* ZrMo2O8 (C2/m), +1.6% uniaxial strain along [001], other dimensions held: HSE06+BSE EB of the lowest-lying direct exciton 0.896 eV, lowest bright exciton energy 3.623 eV, index of refraction n at a wavelength of 589 nm accounting for electron-hole attraction 2.242
* ScPd2Al3 (P6/mmm): r²SCAN plasma frequency 5.08 eV, vF,rms 6.58 ×10⁵ m/s, resistivity–mean free path product (ρλ) 13.7 ×10⁻¹⁶ Ω m², lowest Drude plasma frequency 4.78 eV, maximum Drude plasma frequency 5.62 eV, product of resistivity and electron mean free path along the most favourable axis 12.2 ×10⁻¹⁶ Ω m²
* Gd2W4O15 (P2_1/c): HSE optical dielectric constant 3.17, refr. index 1.78, double refraction 0.049, sub-gap reflectivity R 0.079, electronic polarisability 34.4 Å³ per formula unit
* SrPtGeO5 (C2/c), hole-type charge carriers: HSE06 + spin-orbit coupling thermoelectric power at 900 K and a carrier density of 1e+18 cm⁻³ 794 μV K⁻¹, thermoelectric power at 900 K and a carrier density of 1e+19 cm⁻³ 595 μV K⁻¹, thermoelectric power at 900 K and a carrier density of 1e+20 cm⁻³ 396 μV K⁻¹, thermoelectric power at 900 K and a carrier density of 1e+21 cm⁻³ 193 μV K⁻¹